cubic Cs2AgMoCl6 [#225]
functional: r2SCAN+U+rVV10
cell volume V: 1102 Å³
number of formula units Z: 4

hexagonal InRe3N6 [#182]
functional: r2SCAN
unit-cell volume (Z = 2): 236.8 Å³

monoclinic In3CdBi [#11]
functional: BEEF-vdW
unit-cell volume (Z = 2): 293.8 Å³
volume per atom: 29.38 Å³

triclinic Ba2B10O17 [#2]
functional: r2SCAN
volume of the unit cell (Z = 2): 629.3 Å³

orthorhombic La3LuSe6 [#58]
functional: SCAN
unit cell volume: 1091 Å³
number of formula units Z: 4

cubic Hf6Zr2C [#225]
functional: r2SCAN
volume of the unit cell (Z = 4): 741.6 Å³

rhombohedral InSiTe3 [#148]
functional: HSE06+D3
unit-cell volume (hexagonal axes, 30 atoms): 868.2 Å³
volume per atom: 28.94 Å³

cubic AgPu2S4 [#227]
functional: r2SCAN+rVV10
unit-cell volume: 1444 Å³
number of atoms in the cell: 56
volume per atom: 25.78 Å³

cubic cesium trichlorostannate [#221]
functional: r2SCAN
volume of the unit cell (5 atoms): 172.6 Å³

trigonal cesium tellurite (Cs2TeO3) [#150]
functional: r2SCAN+rVV10
unit cell volume (Z = 2): 307.7 Å³

LaMo6O12 [I4/m]
functional: HSE06
conventional cell volume (76 atoms): 839.8 Å³

orthorhombic Ir2PtNi [#63]
functional: r2SCAN
unit cell volume (Z = 4): 218.7 Å³

n = 2 Ruddlesden–Popper Sr3Ti2O7
functional: MACE-MPA-0 (machine-learned potential)
unit cell volume (Z = 2): 318.7 Å³
volume per atom: 13.28 Å³

SrCaMg2Zn2Ge4 [C222]
functional: PET-OMAD-S (machine-learned potential)
unit cell volume (20 atoms): 413.2 Å³
volume per atom: 20.66 Å³

orthorhombic Sn2PbSi5 [#35]
functional: PBEsol
volume of the unit cell: 405.6 Å³
number of atoms in the cell: 16

half-Heusler MgPtSn
functional: HSE12
cell volume V (12 atoms): 248.8 Å³
volume per atom: 20.74 Å³